With r2SCAN+rVV10, we obtain for C$_{13}$H$_{10}$I$_2$N$_2$O [#15] a mean Bader charge on carbon atoms of 0.17 e, a mean Bader charge on hydrogen atoms of 0.16 e, a mean Bader charge on oxygen atoms of -1.29 e, a mean Bader charge on nitrogen atoms of -1.33 e and a mean Bader charge on iodine atoms of 0.11 e.
Calculations on Mo$_3$B$_2$ [#71] with DFT-r2SCAN yield a mean Bader charge on molybdenum atoms of 0.57 e and a mean Bader charge on boron atoms of -0.86 e.
Calculations on C$_4$H$_6$N$_4$O [#14] with r2SCAN+rVV10 yield a mean Bader charge on carbon atoms of 1.02 e, a mean Bader charge on hydrogen atoms of 0.42 e, a mean Bader charge on oxygen atoms of -1.27 e and a mean Bader charge on nitrogen atoms of -1.33 e.
With DFT-r2SCAN, we obtain for Zr$_2$Pd$_2$Au [#63] a mean Bader charge on zirconium atoms of 1.72 e, a mean Bader charge on palladium atoms of -0.97 e and a mean Bader charge on gold atoms of -1.50 e.
With r2SCAN+rVV10, we obtain for La5Sb4S [Immm] a mean Bader charge on lanthanum atoms of 1.60 e, a mean Bader charge on antimony atoms of -1.63 e and a mean Bader charge on sulfur atoms of -1.47 e.
Calculations on Sr3Rh [Cmcm] with r2SCAN+rVV10 yield a mean Bader charge on strontium atoms of 0.87 e and a mean Bader charge on rhodium atoms of -2.61 e.
Calculations on Mn$_5$Ir [#12] with DFT-r2SCAN yield a mean Bader charge on manganese atoms of 0.32 e and a mean Bader charge on iridium atoms of -1.62 e.
Calculations on Cs$_4$Y$_3$ScSe$_8$ [#166] with r2SCAN+rVV10 yield a mean Bader charge on cesium atoms of 0.77 e, a mean Bader charge on yttrium atoms of 1.97 e, a mean Bader charge on scandium atoms of 1.84 e and a mean Bader charge on selenium atoms of -1.36 e.
With DFT-r2SCAN, we obtain for Cu$_2$SeCl$_2$ [#15] a mean Bader charge on copper atoms of 0.74 e, a mean Bader charge on selenium atoms of -0.31 e and a mean Bader charge on chlorine atoms of -0.58 e.
With DFT-r2SCAN, we obtain for Ti$_5$VRh$_4$ [#123] a mean Bader charge on titanium atoms of 1.29 e, a mean Bader charge on vanadium atoms of -0.44 e and a mean Bader charge on rhodium atoms of -1.50 e.
With r2SCAN+rVV10, we obtain for C$_{20}$H$_{14}$I$_2$N$_4$O$_2$ [#2] a mean Bader charge on carbon atoms of 0.24 e, a mean Bader charge on oxygen atoms of -1.25 e, a mean Bader charge on nitrogen atoms of -1.31 e and a mean Bader charge on iodine atoms of 0.50 e.
With r2SCAN+rVV10, we obtain for ordered K$_{0.5}$Li$_{0.5}$Te [#62] a mean Bader charge on potassium atoms of 0.79 e, a mean Bader charge on lithium atoms of 0.89 e and a mean Bader charge on tellurium atoms of -0.84 e.
Calculations on cubic perovskite RbGeI$_3$ with r2SCAN+rVV10 yield a mean Bader charge on rubidium atoms of 0.88 e, a mean Bader charge on germanium atoms of 0.73 e and a mean Bader charge on iodine atoms of -0.54 e.
Calculations on NpCo$_2$B$_6$ [#71] with DFT-r2SCAN yield a mean Bader charge on neptunium atoms of 1.58 e, a mean Bader charge on cobalt atoms of 0.27 e and a mean Bader charge on boron atoms of -0.35 e.
Calculations on La$_3$Mg$_2$In [#123] with DFT-r2SCAN yield a mean Bader charge on lanthanum atoms of 0.87 e, a mean Bader charge on magnesium atoms of -0.60 e and a mean Bader charge on indium atoms of -1.40 e.
Calculations on InGa$_4$S$_7$ [#31] with r2SCAN+rVV10 yield a mean Bader charge on indium atoms of 1.02 e, a mean Bader charge on gallium atoms of 1.31 e and a mean Bader charge on sulfur atoms of -0.90 e.
Calculations on RbGaS$_2$ [#15] with r2SCAN+rVV10 yield a mean Bader charge on rubidium atoms of 0.83 e, a mean Bader charge on gallium atoms of 1.31 e and a mean Bader charge on sulfur atoms of -1.07 e.
With DFT-r2SCAN, we obtain for CuAgAu2 [I4/mmm] a mean Bader charge on copper atoms of 0.35 e, a mean Bader charge on silver atoms of 0.18 e and a mean Bader charge on gold atoms of -0.27 e.
Calculations on IrPt2Zn5 [I4/mmm] with DFT-r2SCAN yield a mean Bader charge on iridium atoms of -0.94 e, a mean Bader charge on platinum atoms of -0.78 e and a mean Bader charge on zinc atoms of 0.50 e.
Calculations on Ba$_3$Ag$_2$S$_4$ [#12] with r2SCAN+rVV10 yield a mean Bader charge on silver atoms of 0.28 e, a mean Bader charge on barium atoms of 1.45 e and a mean Bader charge on sulfur atoms of -1.23 e.
With DFT-r2SCAN, we obtain for Ba$_4$PtIn [#11] a mean Bader charge on barium atoms of 0.97 e, a mean Bader charge on platinum atoms of -1.89 e and a mean Bader charge on indium atoms of -1.97 e.
With r2SCAN+rVV10, we obtain for BiSbF$_8$ [#11] a mean Bader charge on bismuth atoms of 2.32 e, a mean Bader charge on antimony atoms of 3.41 e and a mean Bader charge on fluorine atoms of -0.72 e.
Calculations on Ca$_3$Y$_2$Si$_3$O$_{12}$ [#230] with DFT-r2SCAN yield a mean Bader charge on calcium atoms of 1.63 e, a mean Bader charge on yttrium atoms of 2.26 e, a mean Bader charge on silicon atoms of 3.30 e and a mean Bader charge on oxygen atoms of -1.61 e.
Calculations on C$_{16}$H$_{36}$N$_4$NiO$_4$P$_2$S$_4$ [#2] with r2SCAN+rVV10 yield a mean Bader charge on sulfur atoms of -0.54 e.